crystal, space group, functional, result
rhombohedral Cd4Mg3S6Se, R3m, PET-MAD-S 1.6 (machine-learned potential), cell volume V (hexagonal axes) 1038 Å³; number of atoms in the cell 42
AlF3, Im-3, r²SCAN, cell volume V 353.0 Å³; number of atoms in the cell 32
tetragonal HfPt5Be, P4/mmm, r²SCAN, cell volume V 105.4 Å³; number of formula units Z 1
orthorhombic LaIrPt, Imma, GGA-PBEsol, cell volume V 226.8 Å³; number of atoms in the cell 12; volume per atom 18.90 Å³
tetragonal MgHgSi2P4, I-4, LDA, cell volume V 326.1 Å³; number of formula units Z 2; volume per atom 20.38 Å³
monoclinic V9Ir, C2/m, MACE-MPA-0 (machine-learned potential), cell volume V 269.5 Å³; number of atoms in the cell 20
Cr3Si-type Ti3Pt, -, r²SCAN, cell volume V 126.9 Å³; number of atoms in the cell 8; volume per atom 15.87 Å³
Sc4Mn4Si3Ge, Pm, PET-OMat-S (machine-learned potential), cell volume V (12 atoms) 190.6 Å³